amorphous 28.2Ta2O5·39.7SiO2·32.1HfO2
functional: r2SCAN+rVV10
remark: a learned potential made the glass
vibrational contribution to the entropy at 300 K: 2.25 k_B per atom
zero-point energy: 80.2 meV/atom

amorphous In72Zn17Al11 oxide
functional: r2SCAN+rVV10
remark: a learned potential made the glass
vibrational contribution to the entropy at 300 K: 2.62 k_B per atom
zero-point energy: 62.6 meV/atom

amorphous 78ZnO·22Ga2O3
functional: r2SCAN+rVV10
remark: a learned potential made the glass
vibrational contribution to the entropy at 300 K: 2.66 k_B per atom
zero-point energy: 62.8 meV/atom

amorphous B66Ba17Si17 oxide
functional: r2SCAN+rVV10
remark: a learned potential made the glass
vibrational contribution to the entropy at 300 K: 1.89 k_B per atom
zero-point energy: 113 meV/atom

amorphous 33.9Na2O-66.1SiO2 (mol%)
functional: r2SCAN+rVV10
remark: a learned potential made the glass
vibrational contribution to the entropy at 300 K: 2.27 k_B per atom
zero-point energy: 83.8 meV/atom

amorphous Si75Ca25 oxynitride with 51% N
functional: r2SCAN+rVV10
remark: a learned potential made the glass
vibrational contribution to the entropy at 300 K: 1.65 k_B per atom
zero-point energy: 98.4 meV/atom

amorphous As43Sb18Se39
functional: r2SCAN+rVV10
remark: a learned potential made the glass
vibrational contribution to the entropy at 300 K: 5.05 k_B per atom
zero-point energy: 24.9 meV/atom

amorphous In16Ge18Se37S29
functional: r2SCAN+rVV10
remark: a learned potential made the glass
vibrational contribution to the entropy at 300 K: 4.44 k_B per atom
zero-point energy: 32.3 meV/atom

amorphous 72.6SiO2·19.1K2O·8.3P2O5
functional: r2SCAN+rVV10
remark: a learned potential made the glass
vibrational contribution to the entropy at 300 K: 2.19 k_B per atom
zero-point energy: 92.7 meV/atom

amorphous Si0.59Sr0.24La0.17O0.945N0.487
functional: r2SCAN+rVV10
remark: a learned potential made the glass
vibrational contribution to the entropy at 300 K: 2.14 k_B per atom
zero-point energy: 86.1 meV/atom

amorphous Ta60Al24Ge16 oxide
functional: r2SCAN+rVV10
remark: a learned potential made the glass
vibrational contribution to the entropy at 300 K: 2.25 k_B per atom
zero-point energy: 76.9 meV/atom

amorphous 83Ta2O5·17Bi2O3
functional: r2SCAN+rVV10
remark: a learned potential made the glass
vibrational contribution to the entropy at 300 K: 2.60 k_B per atom
zero-point energy: 68.8 meV/atom